amorphous SiO2/largely crystalline HfO2 with an oxide layer of Po, at 3.6×10¹⁴ cations/cm²
functional: r2SCAN meta-GGA
remark: a learned potential made the glass; this method failed its lab check
thickness added by the inserted layer: 1.597 angstrom
energy difference ΔE per cation relative to the parent oxide crystal: -0.009 eV

amorphous SiO2/HfO2 stack with an oxide layer whose cations are 50% dysprosium and 50% phosphorus
functional: r2SCAN meta-GGA
remark: a learned potential made the glass
thickness added by the inserted layer: 3.20 angstrom
energy difference ΔE per cation relative to the parent oxide crystal: -0.673 eV